{"compound": "CuAu₆In", "space_group": "P4/mmm, No. 123", "method": "r2SCAN", "σ_abs/V for a small spherical nanoparticle in water at λ = 400–700 nm [μm²/μm³]": 26, "σ_abs/V for a small spherical nanoparticle in water at λ = 700–1350 nm [μm²/μm³]": 1.2}
{"compound": "ordered BaI₀.₅Cl₁.₅", "space_group": "Cm, No. 8", "method": "GW (G₀W₀@PBEsol)", "calculated lowest direct bandgap [eV]": 6.070}
{"compound": "AgZnScSe₃", "space_group": "Cm, No. 8", "system": "on the lattice of AgZnGaSe3", "method": "PBEsol", "remark": "without LO-TO splitting", "highest-frequency Γ mode without LO–TO splitting [1/cm]": 318}
{"compound": "Ca₄AsNSe", "space_group": "I4mm, No. 107", "system": "at 300 K", "method": "r2SCAN", "ω at 50% κph accumulation [1/cm]": 52, "ω at 90% κph accumulation [1/cm]": 361}
{"compound": "ordered Mg₀.₅Zn₀.₅VO₃", "space_group": "Cm, No. 8", "method": "r2SCAN+U", "magnetic moment per atom [μ_B/atom]": 0.20}
{"compound": "Li₂CaThTe₄", "space_group": "P2/m, No. 10", "method": "r2SCAN+rVV10", "calculated min. direct gap [eV]": 1.30, "calculated Eg (with SOC) [eV]": 1.13}
{"compound": "ST12 Ge", "method": "r2SCAN", "ratio of bulk to shear moduli (K/G)": 1.15, "compressional wave velocity [km/s]": 4.86, "transverse sound velocity [km/s]": 3.08, "Debye velocity [km/s]": 3.39, "TD [K]": 366, "minimal lattice thermal conductivity (k_min) [W m-1 K-1]": 0.81, "experimental value": "Ge (Fd-3m): longitudinal speed of sound = 5.41 km/s, transverse speed of sound = 3.26 km/s; Ge (diamond, Fd-3m): Debye temperature = 374 K (300 K)"}
{"compound": "Yb₂CuGe₆", "space_group": "Amm2, No. 38", "method": "r2SCAN", "product of resistivity and electron mean free path along the least favourable axis [×10⁻¹⁶ Ω m²]": 46.0}
{"compound": "SrVHTeO₆", "space_group": "P2₁/c, No. 14", "method": "r2SCAN", "highest phonon frequency ω_max [1/cm]": 3203, "highest LO phonon frequency at Γ [1/cm]": 3203, "average phonon wavenumber [1/cm]": 482, "first-moment Debye temperature [K]": 925, "width of the largest phonon bandgap [1/cm]": 1911, "zero-point energy correction [meV per atom]": 89.7}
{"compound": "Ta₃V₈Al", "space_group": "R3m, No. 160", "method": "r2SCAN", "L* value": 82, "CIELAB red-green coordinate a*": -1, "CIELAB yellow-blue coordinate b*": 0.00, "chroma (C*ab)": 1}
{"compound": "FeSi-type MnSi", "method": "rVV10", "formation energy from the elements [eV per atom]": -0.37, "experimental value": "formation enthalpy = -60.7 kJ/mol, or -0.315 eV/atom (298 K)"}
{"compound": "alluaudite-type NaMn₃(HPO₄)₂(PO₄)", "method": "r2SCAN+U", "electric field gradient Vzz at Na [×10²¹ V/m²]": -1.08, "asymmetry parameter of the electric field gradient at Na": 0.82, "magnitude of CQ(Na) [MHz]": 2.72, "highest pure quadrupole resonance frequency of sodium [MHz]": 1.50, "electric field gradient Vzz at H [×10²¹ V/m²]": 1.70, "asymmetry parameter of the electric field gradient at H": 0.27}
{"compound": "SnGe₇Si₄", "space_group": "P1, No. 1", "system": "+0.8% biaxial strain in the (001) plane", "method": "r2SCAN", "lowest zone-center optical phonon frequency (negative if imaginary) [1/cm]": 68.05}
{"compound": "Y₆NiSi₂S₁₄", "space_group": "P3, No. 143", "system": "at 300 K", "method": "r2SCAN", "lattice contribution to the thermal conductivity parallel to a [W m-1 K-1]": 1.7, "lattice thermal conductivity along [010] [W m-1 K-1]": 1.7, "lattice thermal conductivity along [001] [W m-1 K-1]": 1.9}
{"compound": "ZnRh₂O₄ spinel", "method": "r2SCAN", "mean on-site interatomic force constant (IFC) for Zn [N/m]": 142, "mean on-site interatomic force constant (IFC) for Rh [N/m]": 519, "mean on-site interatomic force constant (IFC) for O [N/m]": 244}
{"compound": "TlVF₈", "space_group": "Amm2, No. 38", "method": "LDA", "volume per atom [Å³ per atom]": 12.6}
{"compound": "TaPd(110)", "space_group": "P4/mmm, No. 123", "system": "9.8 Å film", "method": "r2SCAN-L", "remark": "doubtful: it includes the strain energy of another functional's geometry", "surface energy per unit area [J m⁻²]": 2.32}
{"compound": "β-LiAsSe₂", "method": "r2SCAN with spin–orbit coupling", "remark": "The undoped crystal's own electrons and holes change the coefficient by 10 μV/K or more up to 10¹⁹ per cm³ at 900 K, and the second set's often at heavier doping and lower temperature too. Those values, of which some even have their sign reversed, hang on the gap, and on giving electrons and holes the same relaxation time. r2SCAN usually makes a gap too narrow. HSE06 gives these bands a gap of 1.21 eV", "intrinsic thermopower at 600 K with a scattering rate proportional to the density of states [μV K⁻¹]": -668, "intrinsic thermopower at 900 K with a scattering rate proportional to the density of states [μV K⁻¹]": -512}
{"compound": "LaMgRhIn₃", "space_group": "Pmma, No. 51", "method": "r2SCAN", "5d orbital population per La atom (occupied states)": 2.2, "EF-referenced center of mass of the occupied La 5d partial DOS [eV]": -2.09, "4f orbital population per La atom (occupied states)": 0.2, "EF-referenced center of mass of the occupied La 4f partial DOS [eV]": -1.25, "4d orbital population per Rh atom (occupied states)": 8.5, "EF-referenced center of mass of the occupied Rh 4d partial DOS [eV]": -2.23}
{"compound": "TiTaC₂", "space_group": "P6₃/mmc, No. 194", "method": "r2SCAN", "bulk elastic modulus [GPa]": 297}
{"compound": "Hg7S5Te2", "space_group": "R3m", "method": "r2SCAN", "lowest zone-center optical phonon frequency (negative if imaginary) [1/cm]": 10.50}
{"compound": "Ni₇Be", "space_group": "Fm-3m, No. 225", "method": "r2SCAN", "volume per atom [Å³ per atom]": 10.2}
{"compound": "Zr₂TiAs₂", "space_group": "P4/mbm, No. 127", "method": "r2SCAN", "electric field gradient Vzz at Zr [×10²¹ V/m²]": 3.70, "asymmetry parameter of the electric field gradient at Zr": 0.70, "magnitude of CQ(Zr) [MHz]": 15.7, "highest pure quadrupole resonance frequency of zirconium [MHz]": 4.38, "electric field gradient Vzz at Ti [×10²¹ V/m²]": -3.15, "asymmetry parameter of the electric field gradient at Ti": 0.00}
{"compound": "CaWO₄", "space_group": "P2/c, No. 13", "method": "HSE06", "calculated lowest direct bandgap [eV]": 5.134}